Calculations on schiavinatoite (NbBO4) with r2SCAN yield a modulus of elasticity in shear of 158 GPa and a Young's modulus (Y) of 399 GPa.

Calculations on RuReV2 in Fm-3m with r2SCAN yield a modulus of elasticity in shear of 138 GPa and a Young's modulus (Y) of 355 GPa.

With r2SCAN, we obtain for AlTc2Ti in Fm-3m a modulus of elasticity in shear of 64 GPa and a Young's modulus (Y) of 174 GPa.

With PBE, we obtain for Ti2CaB6 in P6/mmm a modulus of elasticity in shear of 193.5 GPa and a Young's modulus (Y) of 437 GPa.

Calculations on YZn2In in Fm-3m with r2SCAN yield a modulus of elasticity in shear of 19.8 GPa and a Young's modulus (Y) of 54.3 GPa.

With r2SCAN+rVV10, we obtain for MgGeO4H2 in Pm a modulus of elasticity in shear of 106 GPa and a Young's modulus (Y) of 256 GPa.

Calculations on VBe2 in Fd-3m with r2SCAN yield a modulus of elasticity in shear of 146.5 GPa and a Young's modulus (Y) of 337 GPa.

With r2SCAN, we obtain for Fe2ZrP2 in Pnma (no spin) a modulus of elasticity in shear of 148 GPa and a Young's modulus (Y) of 363 GPa.